{"compound": "InMoO3", "space_group": "R3c", "method": "r²SCAN", "total magnetic moment per formula unit [μ_B]": 0.00}
{"compound": "Li3PaPu3S8", "space_group": "R-3m", "method": "r²SCAN", "total magnetic moment per formula unit [μ_B]": 16.00}
{"compound": "HfZrVN3", "space_group": "P-3m1", "method": "revPBE", "remark": "another spin order may be lower", "total magnetic moment per formula unit [μ_B]": 0.83}
{"compound": "BOF", "space_group": "Pmn21", "method": "HSE06+D3", "total magnetic moment per formula unit [μ_B]": 0.00}
{"compound": "minrecordite C2CaO6Zn", "method": "r²SCAN", "total magnetic moment per formula unit [μ_B]": 0.00}
{"compound": "Pu2Pt", "space_group": "Pnma", "method": "r²SCAN", "total magnetic moment per formula unit [μ_B]": 11.9}
{"compound": "Co2MgZr3", "space_group": "P4/mmm", "method": "HSE", "remark": "other calculations of this phase find no net moment", "total magnetic moment per formula unit [μ_B]": 2.84}
{"compound": "Ba3Ga4", "space_group": "Immm", "method": "r²SCAN", "remark": "the magnetic order is undecided", "total magnetic moment per formula unit [μ_B]": 0.30}
{"compound": "MnSTe", "space_group": "P-6m2", "method": "rev-vdW-DF2", "remark": "another spin order may be lower", "total magnetic moment per formula unit [μ_B]": 1.19}
{"compound": "GaNi5Ti6", "space_group": "P-1", "method": "r²SCAN", "total magnetic moment per formula unit [μ_B]": 2.59}
{"compound": "Ta2VFe", "space_group": "P4/mmm", "method": "PBEsol+SOC", "total magnetic moment per formula unit [μ_B]": 0.21}
{"compound": "Co2Mo2W", "space_group": "I4mm", "method": "r²SCAN", "remark": "another spin order may be lower", "total magnetic moment per formula unit [μ_B]": 2.05}